First-principles data

DFT (PBEsol) gives HfO8SiTi2 in Imm2 a unit cell volume of 245.3 Å³ and a number of formula units Z of 2.

optB88-vdW gives RaSe2Sr in R-3m a unit cell volume (hexagonal axes, 12 atoms) of 419.9 Å³ and a volume per atom of 34.99 Å³.

CHGNet 0.3.0 (machine-learned potential) predicts that MnCuF4 in Cmmm has a unit cell volume (Z = 2) of 150.8 Å³ and a volume per atom of 12.57 Å³.

DFT (PBEsol) predicts that Cr2CuN in Pmmn has a unit cell volume of 79.23 Å³ and a number of atoms in the cell of 8.

r2SCAN+rVV10 predicts that AsScTeZr in R3m has a unit cell volume (hexagonal axes, Z = 3) of 266.6 Å³.

r2SCAN+U gives Ag3Co2F7 in Fmm2 a unit cell volume (48 atoms) of 642.2 Å³.

DFT (r2SCAN) gives Ba2HfO6Zr in Fm-3m a unit cell volume of 588.8 Å³ and a number of formula units Z of 4.

DFT (r2SCAN) gives Be4CdSe8Zn3 in P3m1 a unit cell volume of 329.8 Å³ and a number of formula units Z of 1.

r2SCAN+rVV10 predicts that Ac4Cl3Si2 in P-3m1 has a unit cell volume (9 atoms) of 292.7 Å³.

DFT (PBEsol) predicts that Au2S4SnZn in I-42m has a unit cell volume of 353.5 Å³, a number of atoms in the cell of 16 and a volume per atom of 22.09 Å³.

DFT (LDA) predicts that Ca2HfO6Zr in P4/mmm has a unit cell volume of 132.9 Å³, a number of formula units Z of 1 and a volume per atom of 13.29 Å³.

DFT (PBEsol) predicts that CuPt-ordered As2GaIn in R3m has a unit cell volume (hexagonal axes) of 305.6 Å³ and a number of atoms in the cell of 12.

SevenNet-0 (machine-learned potential) gives F6RhZn in R-3 a unit cell volume (hexagonal axes, 24 atoms) of 320.9 Å³.

DFT (PBEsol) gives Ba3Nb4O12 in P4/mmm a unit cell volume (Z = 1) of 262.2 Å³.

HISS predicts that rhombohedral F3Ni in R-3c has a unit cell volume (hexagonal axes) of 272.6 Å³ and a number of atoms in the cell of 24.

DFT (PBE) gives cubic perovskite O3PbSn a unit cell volume (5 atoms) of 69.74 Å³.

DFT (PBE) predicts that Al2AsGa2P3 in Cm has a unit cell volume of 346.0 Å³ and a number of formula units Z of 2.

DFT (r2SCAN) gives As2Hf6Pt in P-6 a unit cell volume of 174.9 Å³ and a number of formula units Z of 1.

DFT (PBEsol) gives RuSi in P4/nmm a unit cell volume of 52.10 Å³ and a number of atoms in the cell of 4.

r2SCAN+rVV10 predicts that AgPRbS3 in C2/m has a unit cell volume of 596.6 Å³ and a number of atoms in the cell of 24.

PET-OMAD-S (machine-learned potential) gives CsKLi2Te4Zr in P2 a unit cell volume of 317.0 Å³ and a number of atoms in the cell of 9.

hybrid DFT (HSE06) predicts that HIRb4Te in I4mm has a unit cell volume of 584.3 Å³ and a number of atoms in the cell of 14.

DFT (r2SCAN) gives bcc Ni a unit cell volume of 21.20 Å³, a number of atoms in the cell of 2 and a volume per atom of 10.60 Å³.

DFT (r2SCAN) gives La2(CN2)3 in C2/m a unit cell volume of 330.2 Å³ and a number of atoms in the cell of 22.

hybrid DFT (HSE06) predicts that HfPd9Sn2 in P4/mmm has a unit cell volume (12 atoms) of 191.0 Å³ and a volume per atom of 15.92 Å³.

HISS predicts that ScCo2Sn in Fm-3m (remark: doubtful) has a unit cell volume (16 atoms) of 262.2 Å³.

MEAM (force field) predicts that CSi in P3m1 has a unit cell volume (10 atoms) of 103.5 Å³.

DFT (LDA) predicts that Al2Se6Zn3 in R3 has a unit cell volume (hexagonal axes, 33 atoms) of 760.9 Å³.

DFT (r2SCAN) predicts that YNbC2 in Pnma has a unit cell volume of 223.4 Å³ and a number of atoms in the cell of 16.

DFT (PBEsol) predicts that Mo3Ag in P4/mmm has a unit cell volume (4 atoms) of 62.75 Å³.

DFT (LDA) predicts that CO2 in P42/mnm has a unit cell volume (6 atoms) of 70.39 Å³.

PET-OMAD-S (machine-learned potential) predicts that AlNb2W in P4/mmm has a unit cell volume of 66.20 Å³ and a number of atoms in the cell of 4.